Computed values

With r²SCAN, we obtain for chalcopyrite zinc germanium arsenide (space group #122) a volume of the unit cell (Z = 4) of 360.8 Å³.